Computed values

rVV10 predicts that SnCl2 [C2/m] has a unit cell volume (18 atoms) of 499.1 Å³.
DFT-r2SCAN predicts that Mg3Rh4Al [P4/mmm, tetragonal] has a unit cell volume (Z = 1) of 114.5 Å³.
SevenNet-0 (machine-learned potential) predicts that ordered Zr0.5Ti0.5N [Pmmn, orthorhombic] has a unit-cell volume of 88.21 Å³, a number of atoms in the cell of 8 and a volume per atom of 11.03 Å³.
DFT-r2SCAN predicts that DyScOS2 [P4/nmm] has a cell volume V (10 atoms) of 186.5 Å³.
GFN1-xTB (tight binding) gives Ga4SbAs2P [P-42m, tetragonal] a volume of the unit cell of 198.4 Å³ and a number of atoms in the cell of 8.
PET-OMAD-S (machine-learned potential) gives HgGeSbBi [R3m, rhombohedral] a conventional cell volume (hexagonal axes, Z = 3) of 398.0 Å³.
MS-B86bl gives CaGaP [P4/nmm, tetragonal] a unit cell volume of 144.1 Å³ and a number of formula units Z of 2.
DFT-r2SCAN gives MgPtO3 [R3c, rhombohedral] a volume of the conventional unit cell (hexagonal axes) of 315.0 Å³ and a number of formula units Z of 6.